DFT results

formula & space group & theory & total magnetic moment per formula unit [μB] \\
\hline
La2AgAl & Fm-3m & PBE & 0.00 \\